Simulation summary

r²SCAN gives Ir3CoCa2 (space group No. 166) an energy of formation of -0.40 eV per atom.
r²SCAN gives NiHf6Sb2 (space group No. 189) a mean Bader charge (Hf) of 0.97 e, a mean Bader charge (Ni) of -2.13 e and a mean Bader charge (Sb) of -1.84 e.
PBEsol predicts that TiTaSi4 (space group No. 38) has an energy of formation of -0.52 eV per atom.
r²SCAN gives Na2MgSiS4 (space group I-42m) a lowest optical phonon at the zone centre (negative if imaginary) of 75.08 cm⁻¹.
r²SCAN+rVV10 predicts that GaGeTe(0001) (R-3m)/Bi2Se3(0001) (R-3m) has a work of separation of 0.28 J/m² and a shortest distance across of 3.83 Å.
GFN1-xTB (tight binding) gives Ge4PbC3 (space group No. 156) a density of states within about 0.2 eV of the Fermi level of 0.146 states/eV per atom, a shear modulus (Hill average) of 42.34 GPa, a Young's modulus (Hill average) of 111.5 GPa, an elastic constant C11 of 152.1 GPa, an elastic constant C12 of 78.67 GPa and an elastic constant C13 of 52.89 GPa.
r²SCAN predicts that the (111) surface plane of rock-salt dysprosium phosphide (outermost layer a half layer of Dy, subsurface P) has a work function of 1.85 eV.
PBEsol predicts that VAg3Te4 (space group No. 215) (+2% biaxial strain in the (110) plane) has a lowest optical phonon at the zone centre (negative if imaginary) of 36.37 cm⁻¹.
r²SCAN+rVV10 gives Rb2Cd2Se2S (space group C2/m) a hole mass (along b) of 0.48 m_e and a hole mass (at 19° from the normal to the ab plane) of 3.0 m_e.
r²SCAN gives Ru3Mo2V4 (space group No. 164) a permittivity at 633 nm (ε1) of -4.5 and a permittivity at 633 nm (ε2) of 37.
r²SCAN predicts that Al8Fe4La (space group No. 139) has a states at the Fermi level of 0.49 per eV per atom.
r²SCAN+U+rVV10 predicts that K2CuVCl6 (space group C2) has an electrons per atom (filled shells, Cl 3p) of 5.6 and a band centre from the valence band top (filled shells, Cl 3p) of -3.42 eV.
r²SCAN gives CoFeP2 (space group No. 31) a unscreened plasma energy of free electrons of 3.13 eV, a least unscreened plasma energy over polarisations of 2.42 eV, a lowest plasmon of 22.56 eV, an interband onset of 0.35 eV, a sunlight absorbed by an opaque piece of 53 % and a daylight through a 10 nm film of 23 %.
r²SCAN+rVV10 shifted to the HSE06 gap predicts that RuCs2Br2Cl4 (space group No. 139) has a refractive index at long wavelengths of 2.00, an electronic permittivity of 4.00, a refractive index at 589 nm of 1.96, a birefringence at long wavelengths of 0.109, a birefringence at 589 nm of 0.284 and an onset of direct absorption at 1 per μm of 1.85 eV.
r²SCAN predicts that SnRhTi (space group No. 8) (remark: signs depend on the cell's orientation) has an ions' part of the Pockels coefficient (r33) of -0.09 pm/V, an ions' part of the Pockels coefficient (r23) of 0.82 pm/V, an ions' part of the Pockels coefficient (r51) of 1.03 pm/V, an ions' part of the Pockels coefficient (r42) of 0.31 pm/V, an ions' part of the Pockels coefficient (r31) of -1.25 pm/V and an ions' part of the Pockels coefficient (r21) of 0.84 pm/V.
HSE06+SOC predicts that electron carriers in VTaO5 (space group No. 85) has a Seebeck coefficient at 600 K (doping 1e+18 per cm³) of -657 μV/K, a Seebeck coefficient at 600 K (doping 1e+19 per cm³) of -459 μV/K, a Seebeck coefficient at 600 K (doping 1e+20 per cm³) of -265 μV/K and a Seebeck coefficient at 600 K (doping 1e+21 per cm³) of -91 μV/K.
r²SCAN predicts that BaSrTiO4 (space group I4mm) has an elastic constant (C11) of 232 GPa, an elastic constant (C12) of 69.7 GPa, an elastic constant (C13) of 73.9 GPa, an elastic constant (C33) of 195 GPa, an elastic constant (C44) of 49.6 GPa and an elastic constant (C66) of 89.8 GPa.
r²SCAN gives BiCdPt4Th4 (space group No. 83) a volume of 24.4 Å³ per atom.
r²SCAN with HSE06 band edges predicts that Mn on Zn's site in RbZn4(BO3)3 (space group P2/c) (site 4g at 0.21 0.33 0.56) has a zero phonon line (electron capture at charge +1) of 3.10 eV, a relaxation energy (electron capture at charge +1) of 1.43 eV, a mean phonon energy (electron capture at charge +1) of 84 meV, a classical barrier to nonradiative capture (electron capture at charge +1) of 0.49 eV, an emission peak if radiative (electron capture at charge +1) of 1.68 eV and an emission width at 300 K (electron capture at charge +1) of 0.85 eV.
HSE06+SOC predicts that p-type carriers in B1 barium selenide has a Seebeck coefficient at 900 K (doping 1e+18 per cm³) of 731 μV/K, a Seebeck coefficient at 900 K (doping 1e+19 per cm³) of 533 μV/K, a Seebeck coefficient at 900 K (doping 1e+20 per cm³) of 340 μV/K and a Seebeck coefficient at 900 K (doping 1e+21 per cm³) of 176 μV/K.
r²SCAN gives BaLaGa4 (space group Immm) an elastic constant (C11) of 118 GPa, an elastic constant (C12) of 33.9 GPa, an elastic constant (C13) of 24.8 GPa, an elastic constant (C22) of 119 GPa, an elastic constant (C23) of 29.2 GPa and an elastic constant (C33) of 89.7 GPa.
PBEsol gives D03 GaMn3 (remark: not the ground state) a lowest optical phonon at the zone centre (negative if imaginary) of 198.8 cm⁻¹.
DD-RSH-CAM gives Ti on Li's site in Li3TlTiS4 (space group P-43m) a transition level above valence band (+3/+2) of 0.09 eV, a transition level below conduction band (+3/+2) of 4.51 eV, a transition level above valence band (+2/+1) of 1.60 eV, a transition level below conduction band (+2/+1) of 3.00 eV, a transition level above valence band (+1/0) of 2.66 eV and a transition level below conduction band (+1/0) of 1.94 eV.
r²SCAN predicts that Ti4Mn3LaO12 (space group No. 204) has a mean spins with what they induce (Mn) of 5.13 μB.